| crystal | symmetry | case | functional | remark | result |
|---|---|---|---|---|---|
| Ti3FePdNi3 | P4mm | fixed Mn3FePdNi3 cell | PBEsol+DMFT | - | theoretical bandgap 0.00 eV |
| Cr2Au3Cu | P4/mmm | - | PET-OMat-S (machine-learned potential) | not the ground state; without LO-TO splitting | highest optical phonon frequency at Γ 190 cm-1 |
| orthorhombic yttrium tungstate | - | native O interstitial | r²SCAN with HSE06 band edges | - | (0/+1) CTL above the VBM 1.01 eV; (0/+1) CTL below the CBM 5.14 eV; (-1/0) CTL above the VBM 3.43 eV; (-1/0) CTL below the CBM 2.73 eV; (-2/-1) CTL above the VBM 3.88 eV; (-2/-1) CTL below the CBM 2.27 eV |
| RuSi4P4 | P1 | - | DFT-r2SCAN | - | highest polar LO phonon frequency 534 cm-1 |
| bixbyite indium oxide | Ia-3 | Zr substitutional on In complexed with a C substitutional on O | DFT-HSE06 | C_O–Zr_In(+2) has rearranged away from the named sites | pair binding energy for C_O (q = +2) + Zr_In (q = +1) + e⁻ -> (C_O–Zr_In) (q = +2) (> 0 is attractive) -0.48 eV |
| Ce6Os2Pb | C2/m | - | DFT-r2SCAN | - | principal EFG component V_zz at the Pb site -11.6 ×10²¹ V/m² |
| SrRh2Ga2 | Fddd | n-type carriers | r²SCAN + spin-orbit coupling | The undoped crystal's own electrons and holes change the coefficient by 10 μV/K or more up to 10¹⁹ per cm³ at 300 K, up to 10²⁰ at 600 K and up to 10²¹ at 900 K, and the second set's often at heavier doping and lower temperature too. Those values hang on the gap, and on giving electrons and holes the same relaxation time. HSE06 gives these bands a gap of 0.05 eV | S at carrier concentration 1e+18 cm⁻³ and T = 300 K -92 μV K⁻¹; S at carrier concentration 1e+19 cm⁻³ and T = 300 K -192 μV K⁻¹; S at carrier concentration 1e+20 cm⁻³ and T = 300 K -186 μV K⁻¹; S at carrier concentration 1e+21 cm⁻³ and T = 300 K -89 μV K⁻¹ |
| Mo3WO12 | P1 | - | PET-MAD-S 1.6 (machine-learned potential) | - | lowest q = 0 optical phonon frequency ν_opt (minus sign if imaginary) 63.55 cm-1 |
| SrIn2As2 | P21/m | - | r²SCAN+rVV10 | - | Bader partial charge averaged over Sr sites 1.46 e; Bader partial charge averaged over In sites 0.53 e; Bader partial charge averaged over As sites -1.26 e |
| AlSb0.4375P0.5625/InP, strained to InP (001) | - | - | HSE06 + spin-orbit coupling | - | valence band offset (AlSb0.4375P0.5625 relative to InP) 0.333 eV; theoretical E_g(AlSb0.4375P0.5625) 1.300 eV; theoretical E_g(InP) 1.384 eV |
| YSc3O6 | P21/m | native Sc interstitial | r²SCAN with HSE06 band edges | further charges may be stable | free-to-bound emission linewidth at room temperature (hole capture in charge state +2) 0.58 eV |
| Ca4PtIn | C2/c | - | DFT-r2SCAN | - | ΔH_f -0.60 eV per atom |